DFT results

1. Y2ZnSe4 [Fd-3m, no. 227], zirconium on the yttrium site (Zr_Y): DD-RSH-CAM (+/0) donor level above the valence band 1.42 eV, (+/0) donor level below the conduction band 0.01 eV
2. PbHfO3–Sr0.5Pb0.5Hf0.5Sn0.5O3 heterointerface, pseudomorphic on PbHfO3(001): a dielectric-dependent hybrid + SOC band offset VBM(first layer) − VBM(second layer) 0.193 eV, calculated band gap of the first layer 3.484 eV, calculated band gap of the second layer 4.607 eV
3. MgZn2Cl6 [C2/c, no. 15]: r²SCAN+rVV10 compression modulus 27 GPa
4. InGa5Sb6 [P3m1, no. 156], -1% (10-10) biaxial strain: PET-OMat-S (machine-learned potential) wavenumber of the lowest-lying optical phonon at the Brillouin zone centre (negative if imaginary) 24.65 cm⁻¹
5. Mo4SiB [P4/mcc, no. 124]: DFT (r2SCAN) (remark: metallic, and in good metals electrons carry most of the heat) B/G 1.89, compressional wave velocity 7.32 km s⁻¹, transverse wave speed cT 4.08 km s⁻¹, average sound velocity 4.54 km s⁻¹, Debye temperature (ΘD) 571 K, minimum lattice contribution to the thermal conductivity 1.5 W m-1 K-1
6. Zr3NiRh2 [Cmmm, no. 65]: DFT (r2SCAN) ΔEf -0.64 eV per atom
7. MgNiF5 [P21/c, no. 14]: hybrid DFT (HSE06) calculated Eg 3.52 eV
8. DyNiGe2 [Cmcm, no. 63]: DFT (r2SCAN) rigidity modulus 45.6 GPa, Young's modulus E 120 GPa, Poisson's coefficient ν 0.32, crystallographic density Dx 8.72 g cm⁻³, incompressibility K 111 GPa, elastic anisotropy (universal index) 0.48
9. TiRhPdAl [I-4m2, no. 119]: DFT (r2SCAN) CIE L* 76, colour parameter a* 1, CIE b* 1, chroma (C*ab) 2
10. Li2PdP2O7 [Imma, no. 74]: r²SCAN shifted to the HSE06 gap long-wavelength index of refraction 1.69, electronic part of the relative permittivity (εel) 2.87, optical constant n at 589 nm 1.72, Δn (long-wavelength limit) 0.075, birefringence value (Δn) at λ = 589 nm 0.086, Abbe number 36
11. CoGa(110) contact on Fe3Al2Si3(001): r²SCAN+rVV10 with HSE06 band edges (remark: this method failed a lab check: a barrier's change between two metals on one substrate) Ec − EF at the interface 0.76 eV, EF − Ev at the interface 0.25 eV
12. Bi3TaO7 [C2221, no. 20]: the Bethe-Salpeter equation (on r²SCAN's bands) Eb^BSE (lowest singlet exciton) 0.261 eV, exciton singlet–triplet splitting 92.8 meV, polarization-maximized oscillator strength of the lowest bright excitonic transition 0.5 per nm³, first bright exciton's total oscillator strength 0.16 per nm³, offset above S1 of the lowest singlet exciton that is not optically dark 0.000 meV, E(first bright exciton) − E(S1) 0.000 meV